Calculated properties

With B3LYP, we obtain for Lu$_3$S$_4$Te$_2$Y (C2, No. 5) (remark: doubtful: it includes the strain energy of another functional's geometry) an energy of mixing from Lu2S2Te and Y2S2Te in the Immm structure of 0.568 meV/atom.